With r²SCAN, we obtain for C40 NbSi2 (P6422) a phonon energy below which half of the resistivity at 77 K lies of 23 meV.
Calculations on LaTe3 (Cmcm) with PBEsol + SOC yield a phonon energy below which half of the resistivity at 77 K lies of 9.6 meV.